Compound & Space group & Functional & Calculated offset of the absorption onset above the band gap [eV] & Threshold energy for direct absorption of 10 per micrometer [eV] & α at 589 nm (direct transitions only) [per μm] & Limiting efficiency of a 0.5-micrometre-thick solar cell based on the direct absorption spectrum [%] \\
\hline
Ca₂CdP₂ & No. 36 & r²SCAN shifted to the HSE06 gap & 0.23 & 2.70 & 0.079 & 16.1 \\